Ir3Pt3GeSi2 (space group #189) by GGA-PBEsol → unit-cell volume (Z = 1) 129.6 Å³
ThSc2CsAsTe3 (space group #164) by r2SCAN meta-GGA → unit cell volume 498.7 Å³, number of formula units Z 2, volume per atom 31.17 Å³
BiCdAu2 (space group #187) by r2SCAN meta-GGA → cell volume V (Z = 1) 94.60 Å³, volume per atom 23.65 Å³
SnAlLi2Sr2 (space group #186) by GGA-PBEsol → unit cell volume 330.4 Å³, number of formula units Z 2
MnCdSe2 (space group #122) by r2SCAN+rVV10 → conventional cell volume (16 atoms) 422.2 Å³, volume per atom 26.39 Å³
AlBeCaSiAs (space group #156) by r2SCAN meta-GGA → cell volume V 98.10 Å³, number of atoms in the cell 5
FeZnSb (space group #129) by HISS (remark: doubtful: a missing or small moment may come from starting with too little spin, or none) → volume of the conventional unit cell (6 atoms) 95.98 Å³
InV3N (space group #221) by PET-OMAD-S (machine-learned potential) → unit-cell volume 62.66 Å³, number of formula units Z 1, volume per atom 12.53 Å³
Na3Dy2TmTe6 (space group C2/m) by r2SCAN+rVV10 → cell volume V (Z = 2) 736.8 Å³, volume per atom 30.70 Å³
ZrTi6N7 (space group C2/m) by GFN1-xTB (tight binding) → unit cell volume 258.8 Å³, number of atoms in the cell 28
Kr (space group Fm-3m) by rVV10 → unit cell volume 169.0 Å³, number of atoms in the cell 4
NbInF3 (space group Pm-3m) by GGA-PBEsol → unit cell volume 76.79 Å³, number of formula units Z 1